Computed values

PBEsol run on CdNbPt₂ (space group #123) finished: volume of the unit cell (4 atoms) = 65.23 Å³
r²SCAN+U run on LuFeO₃ (space group #161) finished: cell volume (hexagonal axes) = 346.8 Å³, number of formula units Z = 6
r²SCAN+U run on CrOF (space group #31) finished: cell volume V (Z = 2) = 63.06 Å³, volume per atom = 10.51 Å³
GFN1-xTB (tight binding) run on Ge₅C₃ (space group #215) finished: volume of the conventional unit cell (Z = 1) = 122.5 Å³
HSE06 run on YAuAgGa (space group #44) finished: unit cell volume = 157.5 Å³, number of atoms in the cell = 8
r²SCAN+rVV10 run on Ge₃BiGaTe₆ (space group #160) finished: unit cell volume (hexagonal axes, 33 atoms) = 944.3 Å³, volume per atom = 28.62 Å³
r2SCAN run on SrPdZn₂Ge (space group #44) finished: conventional cell volume (Z = 2) = 199.0 Å³
PET-OMAD-S (machine-learned potential) run on MgZn3W4N8 (space group C2/m) finished: conventional cell volume = 312.3 Å³, number of formula units Z = 2
rev-vdW-DF2 run on Hf₃Se₃S₂Te (space group #1) finished: conventional cell volume (9 atoms) = 230.0 Å³
PBEsol run on BaZnGa₂ (space group #63) finished: unit cell volume = 358.4 Å³, number of atoms in the cell = 16, volume per atom = 22.40 Å³
r²SCAN+U run on Li₈Mn₂Pt₃RuO₁₆ (space group #1) finished: volume of the unit cell = 298.5 Å³, number of formula units Z = 1
r2SCAN run on V₂FePt₃ (space group #129) finished: volume of the unit cell = 169.9 Å³, number of atoms in the cell = 12
PBEsol run on Sr₂SiO₄ (space group #70) finished: volume of the unit cell (56 atoms) = 834.8 Å³
HSE06 run on HgRh₂NiC (space group #123) finished: unit cell volume = 63.95 Å³, number of formula units Z = 1
r2SCAN run on LaMn₂Si₂ (space group #139) finished: volume of the conventional unit cell (10 atoms) = 184.9 Å³
PBEsol run on Ti₅Mo (space group #65) finished: unit cell volume (Z = 2) = 196.0 Å³, volume per atom = 16.33 Å³